Computed values

crystal	symmetry	theory	volume of the unit cell [Å³]	number of atoms in the cell
MgCuGaSe3	Cm	DFT (PBEsol)	276.6	12